1. monolayer SnS2 on Hf(10-10): r2SCAN+rVV10 (remark: the sheet didn't stay whole) unrelaxed work of separation 8.861 J/m², spacing 1.158 Å, work function of the contact 3.923 eV, change of vacuum level on adding the sheet 2.086 eV